{"compound": "CrPaS6Sr2", "space_group": "#14", "method": "DFT-r2SCAN", "remark": "without LO-TO splitting", "highest-frequency Γ mode without LO–TO splitting [cm⁻¹]": 394}
{"compound": "S2SeTeTi2", "space_group": "#156", "system": "at the lattice parameters of Hf2S2SeTe", "method": "r2SCAN+D3(BJ)", "remark": "without LO-TO splitting", "highest-frequency Γ mode without LO–TO splitting [cm⁻¹]": 306}
{"compound": "AgTlSe", "space_group": "Pnma", "system": "-1.6% biaxial strain in the (010) plane", "method": "DFT-PBEsol", "remark": "without LO-TO splitting", "highest-frequency Γ mode without LO–TO splitting [cm⁻¹]": 164}
{"compound": "quadruple perovskite CaCu3Mn4O12", "space_group": "Im-3", "method": "r2SCAN+U", "remark": "without LO-TO splitting", "highest-frequency Γ mode without LO–TO splitting [cm⁻¹]": 680}
{"compound": "BaAg2SnS4", "space_group": "I222", "method": "DFT-r2SCAN", "remark": "without LO-TO splitting", "highest-frequency Γ mode without LO–TO splitting [cm⁻¹]": 348}
{"compound": "wurtzite AlP", "space_group": "P63mc", "system": "at 3 GPa", "method": "DFT-r2SCAN", "remark": "without LO-TO splitting", "highest-frequency Γ mode without LO–TO splitting [cm⁻¹]": 456}
{"compound": "C6MoSi2W3", "space_group": "#156", "method": "DFT-PBEsol", "remark": "without LO-TO splitting", "highest-frequency Γ mode without LO–TO splitting [cm⁻¹]": 778}
{"compound": "CdHgTe2", "space_group": "#115", "method": "r2SCAN+rVV10", "remark": "without LO-TO splitting", "highest-frequency Γ mode without LO–TO splitting [cm⁻¹]": 148}
{"compound": "Br3Hg2I", "space_group": "#8", "system": "under 0.5 GPa pressure", "method": "rVV10", "remark": "without LO-TO splitting", "highest-frequency Γ mode without LO–TO splitting [cm⁻¹]": 204}
{"compound": "NaLi2AgI4", "space_group": "I-42m", "method": "DFT-r2SCAN", "remark": "without LO-TO splitting", "highest-frequency Γ mode without LO–TO splitting [cm⁻¹]": 277}
{"compound": "Ba2Zn", "space_group": "#140", "method": "DFT (LDA)", "remark": "without LO-TO splitting", "highest-frequency Γ mode without LO–TO splitting [cm⁻¹]": 119}
{"compound": "F6Fr3Y", "space_group": "#87", "method": "PET-MAD-S 1.6+D3(BJ) (machine-learned potential)", "remark": "without LO-TO splitting", "highest-frequency Γ mode without LO–TO splitting [cm⁻¹]": 441}
{"compound": "Al2IrPt", "space_group": "#65", "method": "N12", "remark": "without LO-TO splitting", "highest-frequency Γ mode without LO–TO splitting [cm⁻¹]": 317}
{"compound": "MoO5V", "space_group": "#8", "method": "r2SCAN+U+rVV10", "remark": "without LO-TO splitting", "highest-frequency Γ mode without LO–TO splitting [cm⁻¹]": 973}
{"compound": "Y4O4S3", "space_group": "Amm2", "method": "DFT-r2SCAN", "remark": "without LO-TO splitting", "highest-frequency Γ mode without LO–TO splitting [cm⁻¹]": 564}
{"compound": "HfS6SnZr", "space_group": "#146", "method": "rVV10", "remark": "without LO-TO splitting", "highest-frequency Γ mode without LO–TO splitting [cm⁻¹]": 316}
{"compound": "YRh", "space_group": "P63/mmc", "method": "DFT (LDA)", "remark": "without LO-TO splitting", "highest-frequency Γ mode without LO–TO splitting [cm⁻¹]": 197}
{"compound": "CdMg2Te4Zn", "space_group": "#6", "system": "-1.2% (001) biaxial strain", "method": "DFT-r2SCAN", "remark": "without LO-TO splitting", "highest-frequency Γ mode without LO–TO splitting [cm⁻¹]": 269}
{"compound": "As2SSn2Te4", "space_group": "#164", "system": "at the lattice parameters of Sn2Sb2STe4", "method": "rVV10", "remark": "without LO-TO splitting", "highest-frequency Γ mode without LO–TO splitting [cm⁻¹]": 177}
{"compound": "Se", "space_group": "#154", "method": "PET-OMat-S+D3(BJ) (machine-learned potential)", "remark": "doubtful: it relaxed to a cell whose proportions differ from the given one's by over 8%; without LO-TO splitting", "highest-frequency Γ mode without LO–TO splitting [cm⁻¹]": 267, "observed": "Se (trigonal, P3121): highest zone-centre phonon = 237 cm⁻¹ (A1 Raman)"}
{"compound": "HfN3NbV", "space_group": "#149", "method": "DFT-PBEsol", "remark": "without LO-TO splitting", "highest-frequency Γ mode without LO–TO splitting [cm⁻¹]": 628}
{"compound": "Ru4CoAl5", "space_group": "P4/mmm", "method": "PET-OMat-S (machine-learned potential)", "remark": "without LO-TO splitting", "highest-frequency Γ mode without LO–TO splitting [cm⁻¹]": 362}
{"compound": "zinc-blende CdSe", "space_group": "F-43m", "system": "-3% biaxial strain in the (110) plane, other dimensions held", "method": "PET-OMat-S (machine-learned potential)", "remark": "without LO-TO splitting", "highest-frequency Γ mode without LO–TO splitting [cm⁻¹]": 175, "observed": "unstrained CdSe (zincblende, F-43m): zone-centre TO phonon = 169 cm⁻¹ (300 K)"}
{"compound": "AgLuSSe", "space_group": "#166", "method": "DFT-r2SCAN", "remark": "without LO-TO splitting", "highest-frequency Γ mode without LO–TO splitting [cm⁻¹]": 296}
{"compound": "YZrF6", "space_group": "Fm-3m", "method": "DFT-PBEsol", "remark": "without LO-TO splitting", "highest-frequency Γ mode without LO–TO splitting [cm⁻¹]": 533}
{"compound": "ScPdNi4", "space_group": "F-43m", "system": "+3% uniaxial strain along [110], other dimensions held", "method": "DFT-PBEsol", "remark": "without LO-TO splitting", "highest-frequency Γ mode without LO–TO splitting [cm⁻¹]": 358}
{"compound": "CrTiV2", "space_group": "#225", "method": "DFT-PBEsol", "remark": "without LO-TO splitting", "highest-frequency Γ mode without LO–TO splitting [cm⁻¹]": 267}
{"compound": "GeSiO4", "space_group": "Cmmm", "system": "+3% shear strain between [001] and [100]", "method": "DFT-PBEsol", "remark": "without LO-TO splitting", "highest-frequency Γ mode without LO–TO splitting [cm⁻¹]": 873}
{"compound": "AuTiZr2", "space_group": "#123", "method": "DFT-HSE06", "remark": "without LO-TO splitting", "highest-frequency Γ mode without LO–TO splitting [cm⁻¹]": 242}
{"compound": "CuPt2W", "space_group": "#123", "system": "-0.75% (100) biaxial strain", "method": "PET-OMAD-S (machine-learned potential)", "remark": "without LO-TO splitting", "highest-frequency Γ mode without LO–TO splitting [cm⁻¹]": 218}
{"compound": "Bi3LaMg3", "space_group": "#148", "method": "r2SCAN+rVV10", "remark": "without LO-TO splitting", "highest-frequency Γ mode without LO–TO splitting [cm⁻¹]": 245}
{"compound": "Bi2O9Si3", "space_group": "#176", "method": "DFT-r2SCAN", "remark": "without LO-TO splitting", "highest-frequency Γ mode without LO–TO splitting [cm⁻¹]": 1078}